ZrOTe (space group P4/nmm) | optB86b-vdW | unit-cell volume 118.6 Å³ | number of atoms in the cell 6
NbSnS₄ (space group P6̄m2) | rVV10 | unit-cell volume (6 atoms) 129.0 Å³
Hf₂CrSi₂ (space group P4/mbm) | SevenNet-0 (machine-learned potential) | unit-cell volume (10 atoms) 161.1 Å³
Cu₂HgSiTe₂Se₂ (space group C2) | HSE06 | unit-cell volume (Z = 2) 406.7 Å³
K₆AlBi₃ (space group P2₁/m) | r2SCAN+rVV10 | unit-cell volume 759.0 Å³ | number of formula units Z 2
Nb2GaC MAX phase (space group P63/mmc) | PBEsol | unit-cell volume 113.4 Å³ | number of formula units Z 2
Zr₂Sn₃O₁₀ (space group Cmmm) | MACE-MPA-0 (machine-learned potential) | unit-cell volume (60 atoms) 776.5 Å³
Co2FeAl (space group Fm-3m) | r²SCAN | unit-cell volume 181.2 Å³ | number of formula units Z 4
Cd₅HgS₆ (space group Cm) | Stillinger-Weber (force field) | unit-cell volume 597.2 Å³ | number of atoms in the cell 24 | volume per atom 24.88 Å³
AuSbV₂O₇ (space group C2) | PET-MAD-S 1.6+D3(BJ) (machine-learned potential) | unit-cell volume (Z = 2) 314.1 Å³
ZrNbI₄Br (space group P1̄) | r2SCAN+D4 | unit-cell volume 468.2 Å³ | number of formula units Z 2
Ti₂Pd₂Ag (space group P4/mbm) | PBEsol | unit-cell volume (10 atoms) 159.1 Å³
columbium carbide (NbC) (space group P6₃/mmc) | PET-MAD-S 1.6 (machine-learned potential) | unit-cell volume 52.48 Å³ | number of formula units Z 2 | volume per atom 13.12 Å³
Hf₃Ge₃Si₆N₁₆ (space group P1) | PET-OMat-S+D3(BJ) (machine-learned potential) | unit-cell volume (Z = 1) 344.5 Å³ | volume per atom 12.30 Å³
lacunar spinel V₄GaS₈ (space group F4̄3m) | SevenNet-0 (machine-learned potential) | unit-cell volume (52 atoms) 923.8 Å³
TaW3Se8 (space group Imm2) | r2SCAN+D3(BJ) | unit-cell volume (24 atoms) 500.5 Å³ | volume per atom 20.86 Å³